Calculated properties

Crystal & Space group & Method & Remark & Result \\
\hline
CuSbSF2 & Cmcm & HSE06 & - & cell volume V (Z = 4) 357.4 Å³; volume per atom 17.87 Å³ \\
Fe2PtPd & Cmcm & EAM (force field) & - & unit cell volume 208.1 Å³; number of atoms in the cell 16 \\
NiFe3 & Pmmm & PBEsol & doubtful & cell volume V 41.42 Å³; number of formula units Z 1 \\
KNaGdScS4 & P2/m & r2SCAN & - & volume of the conventional unit cell (16 atoms) 370.4 Å³ \\
Fe2Co4GaAs & P4/mmm & r2SCAN & - & cell volume 93.12 Å³; number of atoms in the cell 8; volume per atom 11.64 Å³ \\
spinel cobalt rhodite & - & PBEsol & - & conventional cell volume 598.6 Å³; number of formula units Z 8 \\
Mg2Cd3AuCu2 & C222 & SevenNet-l3i5 (machine-learned potential) & - & unit cell volume (16 atoms) 285.3 Å³; volume per atom 17.83 Å³ \\
Ga6In2As7Sb & Cm & r2SCAN & - & conventional cell volume 794.9 Å³; number of atoms in the cell 32 \\
Zr2GaC & R-3m & r2SCAN & - & cell volume V (hexagonal axes) 202.3 Å³; number of atoms in the cell 12 \\
ScAl3N4 & Pmm2 & PBE & - & volume of the conventional unit cell 92.68 Å³; number of atoms in the cell 8 \\
NbWSe4 & Pm & r2SCAN+D3(BJ) & - & unit-cell volume 126.5 Å³; number of formula units Z 1 \\
YAg2 & I4/mmm & r2SCAN+rVV10 & - & volume of the unit cell (6 atoms) 125.2 Å³ \\
In6PSb5 & C222 & r2SCAN & - & unit-cell volume 802.8 Å³; number of atoms in the cell 24 \\
cesium bismuth bromide perovskite & - & PET-OMat-S (machine-learned potential) & - & unit cell volume (14 atoms) 592.3 Å³ \\
Co2S3 (cobalt(III) sulfide) & P-31c & r2SCAN & - & volume of the conventional unit cell 297.0 Å³; number of atoms in the cell 20; volume per atom 14.85 Å³ \\
PtCu4Ni2 & P-1 & PBEsol & - & volume of the unit cell (Z = 1) 81.34 Å³ \\
TaBP2O9 & Cc & r2SCAN & - & unit cell volume (52 atoms) 635.4 Å³ \\
Mg2Ni2Si3 & C2/m & MACE-MPA-0 (machine-learned potential) & - & volume of the conventional unit cell (14 atoms) 198.3 Å³ \\
Zn2Ni2O3(O2) & P63/mmc & r2SCAN+U & - & cell volume V 172.8 Å³; number of formula units Z 2; volume per atom 9.600 Å³ \\
cubic sodium selenoantimonate & - & r2SCAN+rVV10 & - & conventional cell volume 409.4 Å³; number of formula units Z 2 \\
Cs2RbAg3As2 & R-3m & OFR2 & - & unit cell volume (hexagonal axes) 754.9 Å³; number of formula units Z 3; volume per atom 31.46 Å³ \\
MoRh2Cu & I4/mmm & r2SCAN-L & - & volume of the conventional unit cell 111.1 Å³; number of atoms in the cell 8 \\
GaBAs2 & P-4m2 & PBE & - & cell volume (Z = 1) 74.51 Å³ \\
Cs3CeY2Te6 & C2/m & r2SCAN+rVV10 & - & unit-cell volume (24 atoms) 958.8 Å³ \\
CoMo & Pm-3m & PET-OMat-S (machine-learned potential) & - & conventional cell volume (2 atoms) 26.91 Å³ \\
Sc8CuAg3Al4 & Pm-3m & LDA & - & cell volume (16 atoms) 295.6 Å³ \\
CoTcCl6 & R3 & r2SCAN+U+rVV10 & - & unit cell volume (hexagonal axes, Z = 3) 553.4 Å³ \\
NiPtSi2 & Pmn21 & PBEsol & - & cell volume (Z = 2) 107.5 Å³ \\
Ba2HfSTe2Se & Immm & MS-PBEl & - & unit cell volume 463.7 Å³; number of atoms in the cell 14; volume per atom 33.12 Å³ \\
Li3Ga3VO8 & C2/m & PBE+U & - & cell volume V (Z = 2) 297.9 Å³; volume per atom 9.930 Å³ \\
BaCdSbP & I4/mmm & r2SCAN+rVV10 & - & unit cell volume 449.1 Å³; number of formula units Z 4 \\
VHf2NbC4 & Pmmm & r2SCAN & - & conventional cell volume (8 atoms) 90.54 Å³ \\